r²SCAN with HSE06 band edges predicts that Mg on Al's site in PKU-5 (Al4B6O15) (site 3a at 0 0 0) (remark: further charges may be stable) has an emission FWHM at 300 K for electron capture in charge state 0 of 0.95 eV.